DFT results

DFT-r2SCAN run on orthorhombic Y7Fe2Te2 (space group Imm2, No. 44) finished: states at the Fermi level per eV per atom of its element (Y 4d) = 0.37, states at the Fermi level per eV per atom of its element (Fe 3d) = 0.22, states at the Fermi level per eV per atom of its element (Te 5s) = 0.006, states at the Fermi level per eV per atom of its element (Te 5p) = 0.036